Calculated properties

[PET-OMat-S+D3(BJ) (machine-learned potential)] ordered SbSeBr0.5Cl0.5 (space group Cm): unit-cell volume (24 atoms) = 692.3 Å³
[PET-OMAD-S (machine-learned potential)] PtAg (space group P4/nmm): unit-cell volume (Z = 2) = 62.78 Å³, volume per atom = 15.70 Å³
[GGA-PBEsol] BeCd3S2Se2 (space group R3m): unit-cell volume (hexagonal axes) = 564.0 Å³, number of atoms in the cell = 24
[PET-OMat-S (machine-learned potential)] Si3Sn2Ge (space group Cm): unit cell volume (Z = 4) = 617.4 Å³, volume per atom = 25.72 Å³
[EAM (force field)] Cu2WTi (space group P4mm) (remark: doubtful: it relaxed to a cell whose proportions differ from the given one's by over 8%): conventional cell volume (4 atoms) = 58.16 Å³
[r²SCAN] ordered Ba0.5Ca0.5HfO3 (space group P4/mmm): unit cell volume = 140.9 Å³, number of atoms in the cell = 10
[PET-OMAD-S (machine-learned potential)] Ga8P7Sb (space group I-42m): unit cell volume = 671.8 Å³, number of formula units Z = 2
[DFT-LDA] GaCuAgSc (space group F-43m): unit cell volume (Z = 4) = 243.0 Å³, volume per atom = 15.18 Å³
[r²SCAN] Ni5ZrSi2 (space group Immm): cell volume V = 199.2 Å³, number of formula units Z = 2
[PET-OMat-S (machine-learned potential)] Sn2GeC (space group P-4m2): volume of the unit cell = 90.58 Å³, number of formula units Z = 1
[PET-OMat-S (machine-learned potential)] Ga2InSb3 (space group P63mc): cell volume V (12 atoms) = 386.8 Å³, volume per atom = 32.24 Å³
[DFT-LDA] Al4Ga2AsSb5 (space group P3m1): unit-cell volume (Z = 1) = 330.8 Å³
[r²SCAN] CuNaKP2O7 (space group P21/c): volume of the conventional unit cell = 658.6 Å³, number of formula units Z = 4
[PET-OMat-S (machine-learned potential)] Ga5InP3As3 (space group P3m1): conventional cell volume = 278.8 Å³, number of formula units Z = 1, volume per atom = 23.24 Å³
[r²SCAN] SnAgAuPd (space group I-4m2): conventional cell volume (Z = 2) = 142.2 Å³
[DFT-LDA] iridium disulfide (IrS2) (space group P-3m1): cell volume V (3 atoms) = 48.73 Å³
[GGA-PBE] Mo3Ta (space group P4/mmm): volume of the unit cell (4 atoms) = 65.56 Å³
[r²SCAN] Zn4B6O12Se (space group I-43m): volume of the conventional unit cell = 451.7 Å³, number of formula units Z = 2, volume per atom = 9.820 Å³
[GGA-PBEsol] Sb2OSeS (space group P1) (remark: doubtful: the cells may differ in a second way, such as a distortion that only some of them made, so their differences needn't come from the stated change): cell volume V = 224.0 Å³, number of formula units Z = 2
[GGA-PBEsol] Sc3InO6 (space group R3): conventional cell volume (hexagonal axes, Z = 3) = 354.1 Å³
[HSE] MgCaBaP2 (space group Cmc21): unit cell volume = 529.2 Å³, number of atoms in the cell = 20
[PET-MAD-S 1.6 (machine-learned potential)] In2Rh (space group Fm-3m): conventional cell volume = 253.4 Å³, number of formula units Z = 4, volume per atom = 21.12 Å³
[r2SCAN+D4] CdLi2Ge (space group Fm-3m): unit cell volume = 256.5 Å³, number of atoms in the cell = 16
[GGA-PBEsol] Pt3V (space group P63/mmc): volume of the conventional unit cell = 115.3 Å³, number of atoms in the cell = 8
[PET-OMAD-S (machine-learned potential)] CuAgPS4 (space group I-4): volume of the conventional unit cell (14 atoms) = 289.9 Å³
[r2SCAN+U+rVV10] FeRhO6S (space group P21/m): unit-cell volume (Z = 8) = 770.4 Å³
[r²SCAN] ZrInAgTe3 (space group P21/m): volume of the unit cell = 361.4 Å³, number of atoms in the cell = 12
[rev-vdW-DF2] GeO (space group P213): conventional cell volume = 117.0 Å³, number of atoms in the cell = 8
[GGA-PBEsol] ordered Mg5N2Se0.5S1.5 (space group P1): unit cell volume = 271.4 Å³, number of atoms in the cell = 18, volume per atom = 15.08 Å³
[PBE+D3(BJ)] orthorhombic silicon disulfide: unit-cell volume (Z = 4) = 283.4 Å³
[GFN1-xTB (tight binding)] ordered Si0.5Ge0.25Sn0.25 (space group Pmm2): unit cell volume (4 atoms) = 98.65 Å³, volume per atom = 24.66 Å³
[PET-MAD-S 1.6 (machine-learned potential)] V4N (space group Pm-3m): cell volume (Z = 1) = 59.79 Å³